Computed values

PbCdBr₄ (I4₁/a, No. 88) | optB86b-vdW | ρ: 5.61 g/cc | energy relative to competing phases: 45 meV per atom